Q: What does HSEsol give for cubic Fe<sub>2</sub>GeO<sub>4</sub> [Fd-3m]?
A: The cell volume is 580.7 Å³ and the number of formula units Z is 8.

Task: estimate the hybrid DFT (HSE06) result for CaBi3Fe3TiO12 [R3].
Answer: cell volume V (hexagonal axes) 739.3 Å³ and number of formula units Z 3

Q: What does DFT (PBEsol) give for cubic Mg<sub>6</sub>Si<sub>2</sub>N [Fm-3m]?
A: The unit-cell volume is 603.4 Å³ and the number of atoms in the cell is 36.

Q: What does DFT (r2SCAN) give for AgAu7Al2 [I4/mmm]?
A: The cell volume (20 atoms) is 360.6 Å³.

Q: What does PBE0-1/3 give for triclinic SnInCuTe<sub>3</sub>Se [P1]?
A: The cell volume is 220.5 Å³ and the number of atoms in the cell is 7.

Q: What does DFT (PBEsol) give for triclinic InScRb<sub>2</sub>I<sub>4</sub>Br<sub>2</sub> [P-1]?
A: The conventional cell volume is 400.9 Å³ and the number of formula units Z is 1.

Task: estimate the DFT (r2SCAN) result for CaTi4(AsO4)6 [R-3].
Answer: cell volume V (hexagonal axes) 1456 Å³, number of formula units Z 3 and volume per atom 13.87 Å³

Q: What does DFT (PBEsol) give for orthorhombic ordered In<sub>0.5</sub>Ga<sub>0.5</sub>Te<sub>0.5</sub>S<sub>0.5</sub> [Ima2]?
A: The volume of the unit cell is 410.1 Å³ and the number of atoms in the cell is 16.

Task: estimate the r²SCAN+rVV10 result for rhombohedral Lu<sub>2</sub>Cs<sub>3</sub>Cl<sub>9</sub> [R-3c].
Answer: volume of the unit cell (hexagonal axes, 84 atoms) 2555 Å³

Task: estimate the PET-OMAD-S (machine-learned potential) result for defect chalcopyrite Ga<sub>2</sub>CdTe<sub>4</sub> [I-4].
Answer: unit-cell volume 438.3 Å³ and number of formula units Z 2

Q: What does DFT (PBEsol) give for tetragonal AuCaAs [I4<sub>1</sub>md]?
A: The conventional cell volume (Z = 4) is 270.2 Å³.

Q: What does OFR2 give for half-Heusler PdTiGe?
A: The unit cell volume (Z = 4) is 204.3 Å³.

Task: estimate the r²SCAN+U+rVV10 result for CaMn2Si4O12 [P-1].
Answer: conventional cell volume (Z = 1) 229.5 Å³

Task: estimate the DFT (r2SCAN) result for Ga4SiGeO2 [C2].
Answer: conventional cell volume 268.8 Å³, number of formula units Z 2 and volume per atom 16.80 Å³

Q: What does DFT (PBE) give for Co2Cu3Al5 [P4/mmm]?
A: The cell volume (Z = 1) is 126.7 Å³.

Q: What does r²SCAN+SOC give for orthorhombic Mo<sub>3</sub>TiB<sub>4</sub> [Pmm2]?
A: The volume of the unit cell is 82.17 Å³ and the number of atoms in the cell is 8.

Task: estimate the HSE06+D3 result for orthorhombic Au<sub>2</sub>V [Cmcm].
Answer: volume of the unit cell (Z = 4) 191.5 Å³

Q: What does r²SCAN+rVV10 give for orthorhombic MoNbZrS<sub>5</sub> [Cmc2<sub>1</sub>]?
A: The conventional cell volume (Z = 8) is 1231 Å³.

Task: estimate the r²SCAN+rVV10 result for orthorhombic ScSI [Pmmn].
Answer: unit cell volume 176.8 Å³ and number of atoms in the cell 6

Task: estimate the DFT (r2SCAN) result for tetragonal BiTh<sub>2</sub>Sb [P4/mmm].
Answer: cell volume V 133.2 Å³, number of atoms in the cell 4 and volume per atom 33.29 Å³

Q: What does rev-vdW-DF2 give for rhombohedral Al<sub>4</sub>C<sub>2</sub>Sn [R3m]?
A: The unit cell volume (hexagonal axes) is 330.1 Å³, the number of atoms in the cell is 21 and the volume per atom is 15.72 Å³.

Task: estimate the r²SCAN+D4 result for rhombohedral Y<sub>4</sub>Te<sub>3</sub>Se<sub>3</sub> [R3m].
Answer: volume of the conventional unit cell (hexagonal axes) 942.3 Å³, number of formula units Z 3 and volume per atom 31.41 Å³

Task: estimate the PET-MAD-S 1.6 (machine-learned potential) result for La2RhAs2 [P63/mmc].
Answer: conventional cell volume (Z = 2) 244.6 Å³ and volume per atom 24.46 Å³

Task: estimate the r²SCAN+U result for orthorhombic Co<sub>3</sub>Cu<sub>2</sub>O<sub>4</sub> [Pca2<sub>1</sub>].
Answer: cell volume 431.3 Å³ and number of formula units Z 4